| Formula | Space group | Theory | Result | experiment |
|---|---|---|---|---|
| Cs3PdS2 | R-3c | r2SCAN+rVV10 | energy above the convex hull 135 meV atom⁻¹; energy of cohesion 3.12 eV atom⁻¹; D_calc 4.06 g/cm^3 | - |
| MnSn3Br6Cl2 | C2/m | r2SCAN+U+rVV10 | energy above the convex hull 77 meV atom⁻¹; D_calc 4.25 g/cm^3; ΔE_f with SOC -0.946 eV atom⁻¹ | - |
| Rb6AuBr5 | C2/m | r2SCAN+rVV10 | energy above the convex hull 23 meV atom⁻¹; energy of cohesion 3.02 eV atom⁻¹; D_calc 3.82 g/cm^3; ΔE_f with SOC -1.660 eV atom⁻¹ | - |
| RbHg(HF2)F4 | P-1 | DFT (r2SCAN) | energy above the convex hull 0.0 meV atom⁻¹; energy of cohesion 2.68 eV atom⁻¹; D_calc 5.02 g/cm^3; ΔE_f with SOC -1.716 eV atom⁻¹ | - |
| Na2ZnSiS4 | I-4 | DFT (r2SCAN) | energy above the convex hull 17 meV atom⁻¹; energy of cohesion 3.64 eV atom⁻¹; D_calc 2.52 g/cm^3 | - |
| CdSeCl | P2/m | r2SCAN+rVV10 | energy above the convex hull 74 meV atom⁻¹; energy of cohesion 2.66 eV atom⁻¹; D_calc 4.63 g/cm^3 | - |
| V2O5 | Pnma | r2SCAN+rVV10 | energy above the convex hull 55 meV atom⁻¹; energy of cohesion 5.90 eV atom⁻¹; D_calc 3.00 g/cm^3 | V2O5 (Pmmn): density 3.357 g/cm³; V2O5 (orthorhombic, Pmmn): cohesive energy 3802 kJ/mol (atomization energy at 0 K) |
| Li5TaO5 | C2/m | DFT (r2SCAN) | energy above the convex hull 4 meV atom⁻¹; energy of cohesion 5.26 eV atom⁻¹; D_calc 4.61 g/cm^3; ΔE_f with SOC -2.525 eV atom⁻¹ | - |